| crystal | symmetry | theory | result |
|---|---|---|---|
| cubic Y6In2C | Fm-3m | MACE-MPA-0 (machine-learned potential) | unit-cell volume (36 atoms) 942.1 Å³; volume per atom 26.17 Å³ |
| LaTe2 | Pmmn | r2SCAN+D3(BJ) | unit-cell volume (6 atoms) 190.4 Å³ |
| tetragonal Mg2SnSiN4 | I-4 | r2SCAN meta-GGA | unit-cell volume (16 atoms) 194.6 Å³ |
| tetragonal CuHg2GaSe4 | I-4 | GGA-PBEsol | unit-cell volume (Z = 2) 397.9 Å³ |
| monoclinic BaSrScSbO6 | Cm | PBE0-1/3 | unit-cell volume 265.7 Å³; number of atoms in the cell 20 |
| cubic Sc3Sn | Pm-3m | rSCAN | unit-cell volume 91.50 Å³; number of formula units Z 1 |
| tetragonal LaMnSiN | P4/nmm | DFT-LDA | unit-cell volume 118.7 Å³; number of atoms in the cell 8 |
| Ag5BiS4 | Cmc21 | GGA-PBEsol | unit-cell volume (Z = 4) 805.3 Å³; volume per atom 20.13 Å³ |
| monoclinic HfZrN2 | C2/m | PET-OMat-S (machine-learned potential) | unit-cell volume 285.7 Å³; number of formula units Z 6; volume per atom 11.91 Å³ |
| tetragonal NaZn2GaTe4 | I-42m | r2SCAN+rVV10 | unit-cell volume 491.2 Å³; number of atoms in the cell 16 |
| trigonal molybdic oxide | P31m | r2SCAN+rVV10 | unit-cell volume (Z = 3) 182.4 Å³; volume per atom 15.20 Å³ |
| hexagonal Fe6Si2P | P-62m | r2SCAN meta-GGA | unit-cell volume 101.7 Å³; number of atoms in the cell 9; volume per atom 11.30 Å³ |